Calculated properties

With r2SCAN, we obtain for HfTi₂N₂ (space group Immm) a unit cell volume (10 atoms) of 123.3 Å³. Calculations on Sr₅Si₃F (space group I4/mcm) with r2SCAN yield a conventional cell volume of 1025 Å³ and a number of atoms in the cell of 36. Calculations on perovskite GdVO₃ with r2SCAN+U yield a unit cell volume (Z = 4) of 229.8 Å³ and a volume per atom of 11.49 Å³. Calculations on ZrS₃ (space group P2₁/m) with rev-vdW-DF2 yield a conventional cell volume of 165.7 Å³, a number of formula units Z of 2 and a volume per atom of 20.71 Å³. With MACE-MPA-0 (machine-learned potential), we obtain for Ti₂N₂O (space group Cmc2₁) a cell volume (20 atoms) of 337.0 Å³. With MACE-MPA-0 (machine-learned potential), we obtain for YMn₃Nb₃Ge₆ (space group P6mm) a conventional cell volume of 224.6 Å³ and a number of atoms in the cell of 13. With vdW-DF2, we obtain for ScCdGa (space group P6̄m2) a cell volume V (3 atoms) of 64.78 Å³ and a volume per atom of 21.59 Å³. Calculations on HfTa₂V₆ (space group Imma) with PBE yield a volume of the conventional unit cell (Z = 4) of 558.4 Å³. With optB88-vdW, we obtain for trigonal IrTe₂ a cell volume of 78.49 Å³ and a number of atoms in the cell of 3. Calculations on Sc₆Bi₂SbS₃ (space group C2/m) with HISS yield a volume of the conventional unit cell of 515.2 Å³, a number of atoms in the cell of 24 and a volume per atom of 21.47 Å³. With r2SCAN+rVV10, we obtain for Cu3In3O8 (space group P21/c) a volume of the unit cell of 335.2 Å³, a number of atoms in the cell of 28 and a volume per atom of 11.97 Å³. Calculations on TaNCl (space group Pmmn) with r2SCAN+rVV10 yield a unit cell volume (Z = 2) of 103.7 Å³. With r2SCAN, we obtain for Pd2SnGe (space group Pmn21) a volume of the conventional unit cell of 142.1 Å³ and a number of formula units Z of 2. With HSE06, we obtain for Cu2(CO3)Br2 (space group C2) a volume of the unit cell (16 atoms) of 285.3 Å³. Calculations on TaZrCN (space group P3m1) with r2SCAN+D3(BJ)-ATM yield a unit cell volume of 47.39 Å³, a number of atoms in the cell of 4 and a volume per atom of 11.85 Å³. Calculations on Ru₄GeSi₃ (space group Pm) with PBEsol yield a volume of the unit cell of 109.0 Å³, a number of formula units Z of 1 and a volume per atom of 13.63 Å³. With PBEsol, we obtain for ordered Mg₀.₅Cd₀.₅MoN₂ (space group P3̄m1) a cell volume V of 83.72 Å³ and a number of atoms in the cell of 8. With r2SCAN+rVV10, we obtain for SrNdAgSe₂S (space group Cmcm) a unit cell volume (Z = 4) of 606.2 Å³. With PET-OMat-S+D3(BJ) (machine-learned potential), we obtain for wurtzite ZnS a unit-cell volume of 77.90 Å³, a number of atoms in the cell of 4 and a volume per atom of 19.48 Å³. Calculations on Ba₂YCuO₄ (space group P4/mmm) with r2SCAN yield a unit cell volume of 153.5 Å³ and a number of atoms in the cell of 8. With PBEsol, we obtain for ZnCd3S4 (space group P-43m) a cell volume of 185.2 Å³ and a number of formula units Z of 1. Calculations on BeSi₄O₉ (space group Ccc2) with PBE0 yield a volume of the conventional unit cell (Z = 4) of 709.0 Å³ and a volume per atom of 12.66 Å³. Calculations on Bi₄CrAl₇O₁₈ (space group P2) with PBE+U yield a cell volume V (30 atoms) of 376.2 Å³ and a volume per atom of 12.54 Å³. With r2SCAN, we obtain for BaRh3Pb2 (space group P6/mmm) a unit cell volume (6 atoms) of 136.3 Å³ and a volume per atom of 22.71 Å³. With r2SCAN, we obtain for ScCr₂B₄ (space group Immm) a cell volume (14 atoms) of 131.5 Å³. With PBEsol, we obtain for CdSnP2 (space group R3m) a volume of the unit cell (hexagonal axes) of 303.8 Å³, a number of atoms in the cell of 12 and a volume per atom of 25.32 Å³. Calculations on Ga₂Al₂S₂Te₃Se (space group P1) with PBEsol+D3 yield a volume of the conventional unit cell of 261.3 Å³ and a number of formula units Z of 1. Calculations on WCo (space group Pm-3m) with PBEsol (remark: not the ground state) yield a unit cell volume of 26.15 Å³ and a number of atoms in the cell of 2. With PET-OMat (a learned potential that was trained on PBE), at its own relaxed structure and not DFT's, we obtain for rutile OsO₂ a volume of the unit cell of 65.70 Å³, a number of formula units Z of 2 and a volume per atom of 10.95 Å³. With PBE, we obtain for ZrSi₂N₄ (space group Cc) a volume of the unit cell (Z = 4) of 307.6 Å³. Calculations on RbPuGe₂Br₈ (space group P1̄) with r2SCAN+rVV10 yield a unit cell volume of 422.0 Å³, a number of atoms in the cell of 12 and a volume per atom of 35.17 Å³. With MS-PBEl, we obtain for Pd₅SnAs (space group P4/mmm) a unit cell volume of 112.3 Å³ and a number of atoms in the cell of 7.